First-principles data

CuInSnSe₄ [No. 82]; r²SCAN+rVV10; mean atomic volume 26.3 A^3/atom
paralaurionite (lead hydroxychloride), mobile holes (h⁺); HSE06 + spin-orbit coupling; (PF/τ)_max (300 K) 10 ×10¹⁰ W/(m K² s); (PF/τ)_max (600 K) 20 ×10¹⁰ W/(m K² s); (PF/τ)_max (900 K) 28 ×10¹⁰ W/(m K² s)
Ni2Pt3Au [P4/mmm]; r2SCAN; optical dielectric constant (real part, 633 nm) -13; imaginary permittivity ε″ at 633 nm 21
AgClF₂ [No. 2]; r²SCAN+rVV10; Cl–Cl nearest-neighbor distance 1.99 angstrom; nearest-neighbour bond length d(Ag–F) 2.09 angstrom